MACE-MPA-0 (machine-learned potential) gives Ge3Si4C5 [P3m1] a heat of formation of 0.6 eV atom⁻¹.
MACE-MPA-0+D3(BJ) (machine-learned potential) gives an isolated sheet of ThOHCl [R$\bar{3}$m] (1L) a heat of formation of -2.5 eV atom⁻¹.
r²SCAN gives Ti$_{5}$NbC$_{3}$ [C2/m] a heat of formation of -0.7 eV atom⁻¹.
When V2C (phase not stated) is measured, the formation enthalpy is -147.4 kJ/mol, or -0.5092 eV/atom. r2SCAN+D3 predicts that divanadium carbide (V$_{2}$C) [Pbcn] has a heat of formation of -0.6 eV atom⁻¹.